rock-salt barium telluride [Fm$\bar{3}$m, no. 225] by r²SCAN + SOC → Seebeck coefficient S (undoped, DOS scattering, 900 K) -397 μV K⁻¹
tetragonal La$_3$MoN$_5$ [I4/mcm, no. 140] by HSE06 + SOC → Seebeck coefficient S (undoped, DOS scattering, 900 K) -9 μV K⁻¹
CaSn4Te5 [Immm] by HSE06 + SOC → Seebeck coefficient S (undoped, DOS scattering, 300 K) 379 μV K⁻¹, Seebeck coefficient S (undoped, DOS scattering, 600 K) 261 μV K⁻¹, Seebeck coefficient S (undoped, DOS scattering, 900 K) 182 μV K⁻¹
orthorhombic SrCaGe [Pnma, no. 62] by r²SCAN + SOC (remark: The undoped crystal's own electrons and holes change the coefficient by 10 μV/K or more up to 10¹⁸ per cm³ at 600 K and up to 10¹⁹ at 900 K, and the second set's often at heavier doping and lower temperature too. Those values, of which some even have their sign reversed, hang on the gap, and on giving electrons and holes the same relaxation time. r2SCAN usually makes a gap too narrow) → Seebeck coefficient S (undoped, DOS scattering, 600 K) -614 μV K⁻¹, Seebeck coefficient S (undoped, DOS scattering, 900 K) -410 μV K⁻¹
trigonal Mg$_3$Nb$_6$O$_{11}$ [P$\bar{3}$m1, no. 164] by HSE06 + SOC → Seebeck coefficient S (undoped, DOS scattering, 600 K) -284 μV K⁻¹, Seebeck coefficient S (undoped, DOS scattering, 900 K) -289 μV K⁻¹
monoclinic Ca$_2$RhTaO$_6$ [P2$_1$/c, no. 14] by r²SCAN + SOC (remark: The undoped crystal's own electrons and holes change the coefficient by 10 μV/K or more up to 10¹⁸ per cm³ at 900 K, and the second set's often at heavier doping and lower temperature too. Those values hang on the gap, and on giving electrons and holes the same relaxation time. r2SCAN usually makes a gap too narrow. HSE06 gives these bands a gap of 2.93 eV; The holes are so heavy that they may hop rather than move in bands, which the calculation assumes) → Seebeck coefficient S (undoped, DOS scattering, 900 K) -900 μV K⁻¹
tetragonal NdCuOTe [P4/nmm, no. 129] by r²SCAN + SOC → Seebeck coefficient S (undoped, DOS scattering, 900 K) 561 μV K⁻¹
rhombohedral BiAsTeSe$_2$ [R3m, no. 160] by r²SCAN + SOC (remark: The undoped crystal's own electrons and holes change the coefficient by 10 μV/K or more up to 10¹⁸ per cm³ at 300 K, up to 10¹⁹ at 600 K and up to 10²⁰ at 900 K, and the second set's often at heavier doping and lower temperature too. Those values, of which some even have their sign reversed, hang on the gap, and on giving electrons and holes the same relaxation time. r2SCAN usually makes a gap too narrow. HSE06 gives these bands a gap of 0.24 eV) → Seebeck coefficient S (undoped, DOS scattering, 300 K) -193 μV K⁻¹, Seebeck coefficient S (undoped, DOS scattering, 600 K) -120 μV K⁻¹, Seebeck coefficient S (undoped, DOS scattering, 900 K) -88 μV K⁻¹
tetragonal Ti$_3$Ni$_4$Sb$_4$ [I$\bar{4}$2m, no. 121] by HSE06 + SOC → Seebeck coefficient S (undoped, DOS scattering, 600 K) -241 μV K⁻¹, Seebeck coefficient S (undoped, DOS scattering, 900 K) -222 μV K⁻¹
cubic ZrRu$_3$C [Pm$\bar{3}$m, no. 221] by HSE06 + SOC → Seebeck coefficient S (undoped, DOS scattering, 300 K) 2 μV K⁻¹, Seebeck coefficient S (undoped, DOS scattering, 600 K) 4 μV K⁻¹, Seebeck coefficient S (undoped, DOS scattering, 900 K) 5 μV K⁻¹
orthorhombic RbCu$_2$TaTe$_4$ [Ama2, no. 40] by HSE06 + SOC → Seebeck coefficient S (undoped, DOS scattering, 900 K) 776 μV K⁻¹
monoclinic BaSrPdO$_3$ [C2/m, no. 12] by r²SCAN + SOC (remark: The undoped crystal's own electrons and holes change the coefficient by 10 μV/K or more up to 10¹⁹ per cm³ at 600 K and up to 10²⁰ at 900 K, and the second set's often at heavier doping and lower temperature too. Those values, of which some even have their sign reversed, hang on the gap, and on giving electrons and holes the same relaxation time. r2SCAN usually makes a gap too narrow. HSE06 gives these bands a gap of 2.01 eV) → Seebeck coefficient S (undoped, DOS scattering, 300 K) -879 μV K⁻¹, Seebeck coefficient S (undoped, DOS scattering, 600 K) -504 μV K⁻¹, Seebeck coefficient S (undoped, DOS scattering, 900 K) -373 μV K⁻¹
cubic LiMg$_2$Tl [Fm$\bar{3}$m, no. 225] by r²SCAN + SOC (remark: The undoped crystal's own electrons and holes change the coefficient by 10 μV/K or more up to 10²¹ per cm³ at 300 K, up to 10²¹ at 600 K and up to 10²¹ at 900 K, and the second set's often at heavier doping and lower temperature too. Those values, of which some even have their sign reversed, hang on the overlap, and on giving electrons and holes the same relaxation time. r2SCAN can close a real gap. HSE06 gives these bands no gap) → Seebeck coefficient S (undoped, DOS scattering, 300 K) 4 μV K⁻¹, Seebeck coefficient S (undoped, DOS scattering, 600 K) 7 μV K⁻¹, Seebeck coefficient S (undoped, DOS scattering, 900 K) 11 μV K⁻¹
trigonal Zn$_3$In$_2$S$_6$ [P3m1, no. 156] by r²SCAN + SOC (remark: The undoped crystal's own electrons and holes change the coefficient by 10 μV/K or more up to 10¹⁹ per cm³ at 600 K and up to 10¹⁹ at 900 K, and the second set's often at heavier doping and lower temperature too. Those values, of which some even have their sign reversed, hang on the gap, and on giving electrons and holes the same relaxation time. r2SCAN usually makes a gap too narrow. HSE06 gives these bands a gap of 0.74 eV) → Seebeck coefficient S (undoped, DOS scattering, 300 K) -533 μV K⁻¹, Seebeck coefficient S (undoped, DOS scattering, 600 K) -273 μV K⁻¹, Seebeck coefficient S (undoped, DOS scattering, 900 K) -185 μV K⁻¹
hexagonal NaSrAs [P$\bar{6}$2m, no. 189] by HSE06 + SOC → Seebeck coefficient S (undoped, DOS scattering, 900 K) -863 μV K⁻¹
monoclinic BiTeSe$_3$ [P2$_1$/m, no. 11] by HSE06 + SOC → Seebeck coefficient S (undoped, DOS scattering, 300 K) 12 μV K⁻¹, Seebeck coefficient S (undoped, DOS scattering, 600 K) 13 μV K⁻¹, Seebeck coefficient S (undoped, DOS scattering, 900 K) 12 μV K⁻¹
TlTbSe2 [R-3m] by hybrid DFT (HSE06) → Seebeck coefficient S (undoped, DOS scattering, 900 K) 926 μV K⁻¹
rhombohedral Bi$_6$GeSe$_{10}$ [R$\bar{3}$m, no. 166] by r²SCAN + SOC (remark: The undoped crystal's own electrons and holes change the coefficient by 10 μV/K or more up to 10¹⁸ per cm³ at 300 K, up to 10¹⁹ at 600 K and up to 10²⁰ at 900 K, and the second set's often at heavier doping and lower temperature too. Those values, of which some even have their sign reversed, hang on the gap, and on giving electrons and holes the same relaxation time. r2SCAN usually makes a gap too narrow. HSE06 gives these bands a gap of 0.18 eV) → Seebeck coefficient S (undoped, DOS scattering, 300 K) -100 μV K⁻¹, Seebeck coefficient S (undoped, DOS scattering, 600 K) -94 μV K⁻¹, Seebeck coefficient S (undoped, DOS scattering, 900 K) -76 μV K⁻¹
trigonal Y$_2$CF$_2$ [P$\bar{3}$m1, no. 164] by r²SCAN + SOC (remark: The undoped crystal's own electrons and holes change the coefficient by 10 μV/K or more up to 10¹⁸ per cm³ at 900 K, and the second set's often at heavier doping and lower temperature too. Those values hang on the gap, and on giving electrons and holes the same relaxation time. r2SCAN usually makes a gap too narrow. HSE06 gives these bands a gap of 1.94 eV) → Seebeck coefficient S (undoped, DOS scattering, 900 K) -808 μV K⁻¹
triclinic BiCuMo$_2$O$_8$ [P1, no. 1] by HSE06 + SOC → Seebeck coefficient S (undoped, DOS scattering, 900 K) -581 μV K⁻¹
orthorhombic Zn$_2$GaO$_2$N [Cmc2$_1$, no. 36] by r²SCAN + SOC → Seebeck coefficient S (undoped, DOS scattering, 900 K) -839 μV K⁻¹
HgZnSe2 [I-42d] by r²SCAN + SOC (remark: The undoped crystal's own electrons and holes change the coefficient by 10 μV/K or more up to 10¹⁸ per cm³ at 600 K and up to 10¹⁹ at 900 K, and the second set's often at heavier doping and lower temperature too. Those values, of which some even have their sign reversed, hang on the gap, and on giving electrons and holes the same relaxation time. r2SCAN usually makes a gap too narrow. HSE06 gives these bands a gap of 0.92 eV) → Seebeck coefficient S (undoped, DOS scattering, 300 K) -629 μV K⁻¹, Seebeck coefficient S (undoped, DOS scattering, 600 K) -294 μV K⁻¹, Seebeck coefficient S (undoped, DOS scattering, 900 K) -187 μV K⁻¹
half-Heusler ThRhSb by HSE06 + SOC → Seebeck coefficient S (undoped, DOS scattering, 600 K) 283 μV K⁻¹, Seebeck coefficient S (undoped, DOS scattering, 900 K) 51 μV K⁻¹
trigonal diindium triselenide (In$_2$Se$_3$) [P$\bar{3}$m1, no. 164] by HSE06 + SOC → Seebeck coefficient S (undoped, DOS scattering, 600 K) -506 μV K⁻¹, Seebeck coefficient S (undoped, DOS scattering, 900 K) -346 μV K⁻¹